DFT results

1. HfSb$_{6}$Sr (space group No. 123): GGA-PBEsol volume of the unit cell 208.9 Å³, number of atoms in the cell 8
2. AgHf$_{2}$N (space group No. 194): PET-OMAD-S (machine-learned potential) volume of the unit cell 124.6 Å³, number of atoms in the cell 8
3. CsCuNa$_{2}$O$_{2}$ (space group No. 139): r²SCAN volume of the unit cell (Z = 2) 211.7 Å³
4. Ag$_{2}$AsCa$_{2}$Sb (space group No. 25): revTPSS volume of the unit cell 145.1 Å³, number of formula units Z 1
5. ordered BeHg$_{0.5}$Zn$_{0.5}$S$_{2}$ (space group No. 160): OFR2 volume of the unit cell (hexagonal axes) 435.3 Å³, number of atoms in the cell 24, volume per atom 18.14 Å³
6. Ag$_{2}$CaSn$_{2}$Y (space group No. 164): rev-vdW-DF2 volume of the unit cell (Z = 1) 149.4 Å³, volume per atom 24.90 Å³
7. NiAs-type zirconium monotelluride: HSE volume of the unit cell 94.18 Å³, number of atoms in the cell 4
8. ordered Si$_{0.5}$Ge$_{2.5}$Sb$_{4}$ (space group No. 6): LDA volume of the unit cell (14 atoms) 414.3 Å³
9. BrIrS (space group No. 59): r2SCAN+D3(BJ) volume of the unit cell (6 atoms) 131.9 Å³
10. AuCuSb2Se4 (space group I-4): CAM-B3LYP volume of the unit cell (16 atoms) 472.0 Å³, volume per atom 29.50 Å³
11. CoCu$_{2}$Pt$_{3}$ (space group No. 156): PET-OMat-S (machine-learned potential) volume of the unit cell 83.05 Å³, number of atoms in the cell 6
12. Al$_{2}$GaInS$_{6}$ (space group No. 187): r²SCAN volume of the unit cell 205.4 Å³, number of formula units Z 1
13. Fe$_{2}$Mn (space group No. 69): MEAM (force field) volume of the unit cell 142.7 Å³, number of atoms in the cell 12, volume per atom 11.89 Å³
14. BaLa$_{2}$MgSe$_{5}$ (space group No. 140): HSE volume of the unit cell 1007 Å³, number of formula units Z 4
15. dicesium cerium hexachloride (space group No. 87): GGA-PBE volume of the unit cell (Z = 2) 668.7 Å³
16. AlBeH$_{5}$ (space group No. 15): r²SCAN volume of the unit cell 238.3 Å³, number of formula units Z 4